DFT results

Formula & Space group & Method & Remark & Result \\
\hline
TaNbAu6Zn4 & No. 123 & DFT (PBEsol) & - & unit-cell volume 381.8 Å³; number of formula units Z 2; volume per atom 15.91 Å³ \\
TiC3O8 & No. 65 & DFT (PBE) & doubtful: it relaxed to a cell whose proportions differ from the given one's by over 8% & unit-cell volume 238.3 Å³; number of formula units Z 2 \\
TlAlS2 & No. 140 & AM05 & - & unit-cell volume 395.0 Å³; number of formula units Z 4 \\
Ca3AlO & Pm-3m & PET-OMAD-S (machine-learned potential) & - & unit-cell volume 109.1 Å³; number of formula units Z 1 \\
InSiS3 & P-31m & r2SCAN+rVV10 & - & unit-cell volume (10 atoms) 218.5 Å³ \\
V2O2N & C2/c & r2SCAN meta-GGA & - & unit-cell volume (20 atoms) 196.2 Å³ \\
Hf6CO2 & No. 162 & DFT (PBEsol) & - & unit-cell volume (9 atoms) 137.2 Å³; volume per atom 15.25 Å³ \\
Ba5CaMg4 & P4/mmm & DFT (PBEsol) & - & unit-cell volume 413.9 Å³; number of formula units Z 1 \\
Ba5Sb2O2 & C2/m & DFT (PBEsol) & - & unit-cell volume 588.5 Å³; number of formula units Z 2 \\
CaMnSi & No. 129 & r2SCAN meta-GGA & - & unit-cell volume 124.3 Å³; number of formula units Z 2; volume per atom 20.71 Å³ \\
Zr4BN & C2/m & r2SCAN meta-GGA & - & unit-cell volume 403.4 Å³; number of atoms in the cell 24 \\
GeTiO3 & No. 99 & PET-OMAD-S (machine-learned potential) & - & unit-cell volume (Z = 1) 62.55 Å³ \\
Rb2IrF6 & No. 164 & r2SCAN meta-GGA & - & unit-cell volume (9 atoms) 146.2 Å³ \\
Nb2SnS6 & No. 164 & r2SCAN+rVV10 & - & unit-cell volume (Z = 1) 186.1 Å³ \\
HfRh2Au & No. 123 & r2SCAN meta-GGA & - & unit-cell volume (4 atoms) 63.16 Å³; volume per atom 15.79 Å³ \\
ReB2-type RuB2 & P63/mmc & HSEsol & - & unit-cell volume 51.76 Å³; number of atoms in the cell 6 \\